{"compound": "FePdPt2", "space_group": "P4/mmm", "method": "hybrid DFT (HSE06)", "unit cell volume [Å³]": 58.47, "number of formula units Z": 1}
{"compound": "WRu4Al3", "space_group": "P4/mmm", "method": "MS0", "unit cell volume [Å³]": 108.8, "number of formula units Z": 1}
{"compound": "RuIrGa2", "space_group": "Fm-3m", "method": "DFT-PBEsol", "unit-cell volume [Å³]": 215.9, "number of formula units Z": 4}
{"compound": "Ca2PtAu", "space_group": "P21/m", "method": "DFT-PBEsol", "unit cell volume (8 atoms) [Å³]": 185.9}